formula  symmetry  case  method  average outward displacement of the defect's nearest neighbors [Å]  max. displacement of host atoms [Å]
lithium iron titanium oxide LiFeTiO₄  C2, No. 5  neutral titanium-on-iron antisite defect, 28-atom cell  GGA-PBE  -0.048  0.097
indium aluminum phosphide InAlP₂  P4̄m2, No. 115  neutral phosphorus vacancy, 32-atom cell  GGA-PBEsol  -0.202  0.484
alpha-zirconium nitride bromide  -  neutral nitrogen vacancy, 24-atom cell  r2SCAN+D3(BJ)  0.056  0.107